Compound	Space group	Case	Theory	Calculated Kane energy at the minimum direct band gap [eV]
Li₂C₂O₄	No. 14	gap: HSE06, wavelength: 589, thickness: 500	DFT-r2SCAN	0.19